RbSb2Se4 (space group P-1)
functional: r2SCAN+rVV10
total magnetization: 0.00 μB per formula unit

AgNb8Mo3O32 (space group P1)
functional: r²SCAN
remark: the magnetic order is undecided
net magnetic moment per f.u.: 1.00 μ_B